First-principles data

At the PET-OMAD, quasi-harmonic to first order, at constant pressure (on a structure that the potential relaxed and DFT didn't) level, BaCu2O2 (I41/amd) shows a MLIP-predicted specific heat at constant pressure at 300 K of 108.5 J/(mol K).

At the PET-OMAD, quasi-harmonic to first order, at constant pressure, on a structure that the potential relaxed and DFT didn't level, AgZnIn₄ (I422, no. 97) shows a MLIP-predicted specific heat at constant pressure at 300 K of 160.8 J/(mol K).

At the a learned potential, quasi-harmonic to first order, at constant pressure, on a structure that the potential relaxed and DFT didn't level, Mg(BF4)I (P42/ncm) shows a MLIP-predicted specific heat at constant pressure at 300 K of 132.3 J/(mol K).

According to a learned potential, quasi-harmonic to first order, at constant pressure, on a structure that the potential relaxed and DFT didn't, SrLaTc4Si4 (Cmmm) has a MLIP-predicted specific heat at constant pressure at 300 K of 226 J/(mol K).

At the a learned potential, quasi-harmonic to first order, at constant pressure, on a structure that the potential relaxed and DFT didn't level, La₂Pd₃Ge₅ (Ibam, no. 72) shows a MLIP-predicted specific heat at constant pressure at 300 K of 244 J/(mol K).

According to PET-OMat, quasi-harmonic to first order, at constant pressure (on a structure that the potential relaxed and DFT didn't), Ca₂LaAlO₅ (P4mm, no. 99) has a MLIP-predicted specific heat at constant pressure at 300 K of 188.1 J/(mol K).

According to PET-OMAD, quasi-harmonic to first order, at constant pressure (on a structure that the potential relaxed and DFT didn't), CsSrOs₄P₄ (P4/mmm, no. 123) has a MLIP-predicted specific heat at constant pressure at 300 K of 229 J/(mol K).

At the PET-OMAD, quasi-harmonic to first order, at constant pressure (on a structure that the potential relaxed and DFT didn't) level, Hf₃AlN (Cmcm, no. 63) shows a MLIP-predicted specific heat at constant pressure at 300 K of 111.0 J/(mol K). When Hf3AlN (phase not stated) is measured, the heat capacity is 124 J/(mol K) (ceramic, 298 K).

At the a learned potential, quasi-harmonic to first order, at constant pressure, on a structure that the potential relaxed and DFT didn't level, LuMnRh₂ (Fm3̄m, no. 225) shows a MLIP-predicted specific heat at constant pressure at 300 K of 97.2 J/(mol K).

According to a learned potential, quasi-harmonic to first order, at constant pressure, on a structure that the potential relaxed and DFT didn't, MgGe₂F₆ (P2₁/c, no. 14) has a MLIP-predicted specific heat at constant pressure at 300 K of 191.7 J/(mol K).

According to a learned potential, quasi-harmonic to first order, at constant pressure, on a structure that the potential relaxed and DFT didn't, GdNi2B6 (Immm) has a MLIP-predicted specific heat at constant pressure at 300 K of 153.9 J/(mol K).

According to a learned potential, quasi-harmonic to first order, at constant pressure, on a structure that the potential relaxed and DFT didn't, Li₂Tm₂Ag₄Zn (C2/m, no. 12) has a MLIP-predicted specific heat at constant pressure at 300 K of 218.7 J/(mol K).